First-principles data

| crystal | symmetry | functional | result |
|---|---|---|---|
| LiH2N | C2/c | rVV10 | unit-cell volume (Z = 4) 131.0 Å³ |
| Nb2S2Se8W3 | P3m1, #156 | rev-vdW-DF2 | cell volume V (Z = 1) 304.7 Å³ |
| As2BeO8Si | P-4, #81 | DFT (r2SCAN) | volume of the conventional unit cell 165.1 Å³; number of formula units Z 1 |
| NdPt3 | Pm-3m | DFT (r2SCAN) | conventional cell volume (4 atoms) 72.76 Å³ |
| In2S3 | C2/m | DFT (r2SCAN) | cell volume V 478.4 Å³; number of atoms in the cell 20 |
| RhAl3 | Pm-3n | DFT (PBE) | unit-cell volume (Z = 2) 118.5 Å³ |
| GeNb5 | Cmmm, #65 | DFT (LDA) | unit cell volume 199.8 Å³; number of formula units Z 2 |
| C27Ca27HgSe8 | P-6m2, #187 | B3LYP | conventional cell volume 1234 Å³; number of atoms in the cell 63; volume per atom 19.59 Å³ |